| crystal | space group | system | theory | result |
|---|---|---|---|---|
| Ni3Pd2 | R-3m | (10-11) surface, ending in Ni over Pd, Ni and Pd | DFT (r2SCAN) | outward relaxation of surface Ni atoms relative to the slab center -0.48 Å |
| DyCu4Au | F-43m | (110) surface, ending in half a plane of Cu over DyCu2Au | DFT (r2SCAN) | outward relaxation of surface Cu atoms relative to the slab center -0.17 Å |
| simmonsite AlLiNa2F6 (001) | - | a half-occupied layer of Na termination above F | DFT (r2SCAN) | outward relaxation of surface Na atoms relative to the slab center -0.28 Å |
| TbRuB2 | Pnma | (100) surface, ending in Tb over 2 B | DFT (r2SCAN) | outward relaxation of surface Tb atoms relative to the slab center -0.05 Å |